Computed values

| compound | symmetry | case | theory | density of states within about 0.4 eV of the Fermi level [states/eV per atom] | spin polarisation near the Fermi level [%] | largest spin moment on one atom [μB] |
|---|---|---|---|---|---|---|
| tetragonal LaFe4Al8 | I4/mmm | (001) in-plane biaxial strain of -1.5% | AM05 | 0.633 | -32.13 | 1.475 |